| Crystal | Symmetry | Theory | Remark | net magnetic moment [μB per formula unit] |
|---|---|---|---|---|
| Cu2N3RhSr | P4/nmm, tetragonal | r2SCAN meta-GGA | - | 0.00 |
| La2PdTe3 | P3m1 | DFT (PBE) | - | 0.00 |
| Te3Tl | Im-3m, cubic | r2SCAN+rVV10 | - | 0.00 |
| Rh3SiTa | P2/m, monoclinic | r2SCAN meta-GGA | - | 0.00 |
| ThZrIr2Sb2 | I-42d | r2SCAN+D4 | - | 0.00 |
| orthorhombic perovskite F3NaNi | - | r2SCAN+rVV10 | - | 0.00 |
| Al2Fe3Ge | P63/mmc, hexagonal | DFT (PBEsol) | other calculations of this phase find no net moment | 4.32 |
| CdPt2Ti | P4/mmm, tetragonal | r2SCAN meta-GGA | the magnetic order is undecided | 0.00 |
| ZrTiC | F-43m | r2SCAN meta-GGA | - | 0.00 |
| Be3Ni4Si3 | P-3m1, trigonal | DFT (PBEsol) | - | 0.00 |
| Rh4Sb3As | Pm | r2SCAN meta-GGA | - | 0.00 |
| GeLiNiO4 | Imma, orthorhombic | r2SCAN+U | - | 1.00 |
| C3Cl8Hf3TaV3 | P3m1, trigonal | r2SCAN meta-GGA | - | 0.00 |
| CrNiSe2 | P-3m1, trigonal | r2SCAN meta-GGA | - | 3.98 |
| GaNbZn2 | P4/mmm, tetragonal | r2SCAN meta-GGA | - | 0.00 |
| O3SnTi | R-3, rhombohedral | HSE06 hybrid DFT | - | 0.00 |
| Ba3O4Zn | R-3c, rhombohedral | r2SCAN meta-GGA | - | 0.00 |
| Ac2HgIn | Pmma | r2SCAN meta-GGA | - | 0.00 |
| Fe3Ni2 | P4/mmm, tetragonal | HSE06 hybrid DFT | doubtful: it relaxed to a cell whose proportions differ from the given one's by over 8% | 11.35 |
| cubic OSZr | - | HSE06 hybrid DFT | - | 0.00 |
| LiP2S6V | P2/c, monoclinic | DFT-LDA | not the ground state | 1.6 |
| Fe2AuGa | P4/mmm | revPBE | another spin order may be lower | 5.12 |
| Br4MnRb2 | I4/mmm, tetragonal | DFT (PBEsol) | not the ground state | 5.00 |
| Sr3Fe2PbO9 | P-3m1 | r2SCAN meta-GGA | another spin order may be lower | 8.00 |
| NaCrOF2 | Pnma | r2SCAN meta-GGA | - | 0.00 |
| RbNiInCl6 | P312 | DFT-LDA | - | 2.00 |
| Ag2Ge2RuS5 | Amm2, orthorhombic | r2SCAN+rVV10 | - | 0.00 |
| Ba2Cl2Cu3O4 | I4/mmm, tetragonal | HSE06 hybrid DFT | - | 1.00 |
| Mg2SmNd | Fm-3m | r2SCAN meta-GGA | another spin order may be lower | 10.53 |
| monoclinic O3RbTa | - | r2SCAN meta-GGA | - | 0.00 |
| Gd2OsSi3 | P63/mmc, hexagonal | PBE+U | - | 0.00 |
| Ag3Cl2F6Sn | C2/m, monoclinic | r2SCAN meta-GGA | - | 0.00 |